Calculated properties

ilmenite-type MgSnO3 (R-3), Al on Sn's site; r²SCAN with HSE06 band edges (remark: further charges may be stable); zero phonon line (electron capture at charge 0) 2.69 eV; relaxation energy (electron capture at charge 0) 1.38 eV; mean phonon energy (electron capture at charge 0) 58 meV; lower bound on the Huang Rhys factor (electron capture at charge 0) 23.9; classical barrier to nonradiative capture (electron capture at charge 0) 0.31 eV; emission peak if radiative (electron capture at charge 0) 1.31 eV
Pt2HfAl (P63/mmc); r2SCAN meta-GGA; absorption of a small sphere in water (400 to 700 nm) 11 μm²/μm³; absorption of a small sphere in water (700 to 1350 nm) 6.8 μm²/μm³